Calculations on LiCuO2 (C2/m) with HSEsol yield a unit cell volume of 72.00 Å³ and a number of atoms in the cell of 8.

With DFT (PBEsol), we obtain for SiGe4 (R-3m) a unit cell volume (hexagonal axes, 30 atoms) of 665.2 Å³ and a volume per atom of 22.17 Å³.

Calculations on Na2ScO6I (R-3) with MS2 yield a volume of the unit cell (hexagonal axes) of 351.4 Å³ and a number of atoms in the cell of 30.

With r2SCAN+U, we obtain for KAgV2O6 (C2/c) a unit cell volume (40 atoms) of 602.0 Å³.

Calculations on Tm3CoAl10 (Pmmm) with DFT (PBE) yield a unit cell volume (14 atoms) of 270.3 Å³.

With DFT (PBE), we obtain for Ga2ScB3P6 (P3m1) a unit cell volume of 197.6 Å³ and a number of atoms in the cell of 12.

With r2SCAN meta-GGA, we obtain for Ti5N4 (I4/m) a volume of the conventional unit cell (18 atoms) of 189.8 Å³.

Calculations on TiMn6Ge6 (P-62m) with r2SCAN meta-GGA yield a conventional cell volume (Z = 1) of 221.9 Å³.